At the r²SCAN+rVV10 level, Fm3̄m TaN (100) covered by I4/m Hf₅Te₄ (110) shows a work of separation of 1.31 J/m², a shortest distance across of 2.20 Å and a contact potential of 0.428 eV.
According to HSE06, Ba1 La1 Li1 Se3 (Cmcm, No. 63) has a theoretical band gap of 2.45 eV.
At the r2SCAN level, YPd3 on InP(001) shows an interface energy of 0.11 J/m².
According to DD-r²SCANH+SOC, Ag3 Ga1 In2 O6 (C2/m, No. 12) has a theoretical band gap of 2.25 eV.